Computed values

[rev-vdW-DF2] WMo3Te8 (space group Pmm2): cell volume (12 atoms) = 307.7 Å³
[r2SCAN+rVV10] MgIn2Se4 (space group C2/m, monoclinic): cell volume (56 atoms) = 1527 Å³
[SevenNet-l3i5 (machine-learned potential)] La2TiZnBi2O2 (space group P-4m2, tetragonal): cell volume = 180.1 Å³, number of atoms in the cell = 8
[r2SCAN+rVV10] TlMgIn2Br5 (space group Cmc21, orthorhombic): cell volume = 1196 Å³, number of formula units Z = 4, volume per atom = 33.21 Å³
[r2SCAN] orthorhombic GdScO3: cell volume = 250.0 Å³, number of formula units Z = 4
[r2SCAN] ordered AgTe0.5S1.5 (space group Cc, monoclinic): cell volume = 567.8 Å³, number of atoms in the cell = 24, volume per atom = 23.66 Å³
[r2SCAN] NaYB12 (space group Fm-3m, cubic): cell volume = 558.9 Å³, number of atoms in the cell = 56
[PET-OMat-S (machine-learned potential)] NiBeZn2S4 (space group I-42m, tetragonal): cell volume (Z = 2) = 288.3 Å³
[r2SCAN+U] marokite-type MgMn2O4: cell volume = 274.4 Å³, number of atoms in the cell = 28
[HSE06] RaMgPH (space group P3m1, trigonal): cell volume (Z = 1) = 90.30 Å³
[PBEsol] Al4P2AsSb (space group I-4): cell volume (16 atoms) = 368.3 Å³
[r2SCAN] Sc2RuRh (space group Fm-3m, cubic): cell volume (Z = 4) = 261.8 Å³
[r2SCAN+rVV10] Cu3NbTe4 (space group P-42m, tetragonal): cell volume = 210.7 Å³, number of formula units Z = 1
[MACE-MPA-0 (machine-learned potential)] MgCd2Hg2S5 (space group Imm2, orthorhombic): cell volume = 520.1 Å³, number of formula units Z = 2
[PBEsol] Zr3Nb3Ir2 (space group Pmm2): cell volume (Z = 1) = 142.6 Å³, volume per atom = 17.83 Å³
[HSE06] Pb2MgSnSe4 (space group P2/m, monoclinic): cell volume (8 atoms) = 213.2 Å³
[r2SCAN] MnCo3B4 (space group Pm, monoclinic): cell volume (Z = 1) = 62.56 Å³
[r2SCAN+U] AcCr(PO4)2 (space group P-3, trigonal): cell volume (Z = 1) = 148.3 Å³
[optB86b-vdW] GeBi2Te4 (space group R-3m, rhombohedral): cell volume (hexagonal axes, 21 atoms) = 681.4 Å³
[r2SCAN+rVV10] NbS2 (space group R-3m, rhombohedral): cell volume (hexagonal axes) = 179.6 Å³, number of formula units Z = 3
[r2SCAN] NaV2O5 (space group Pmmn): cell volume (16 atoms) = 194.1 Å³
[r2SCAN] Sc2PtGe (space group Amm2, orthorhombic): cell volume = 151.3 Å³, number of atoms in the cell = 8
[PBE+U+D3(BJ)] Mg5ZnSe6 (space group P4/mmm, tetragonal): cell volume (12 atoms) = 236.8 Å³
[r2SCAN] Zn7Al (space group P-6m2, hexagonal): cell volume = 119.6 Å³, number of formula units Z = 1, volume per atom = 14.95 Å³